* MnBeAsCl [Cm]: rev-vdW-DF2 magnetic moment 0.00 μB/formula unit
* NbBO4 [I4_1/amd]: r²SCAN magnetic moment 0.00 μB/formula unit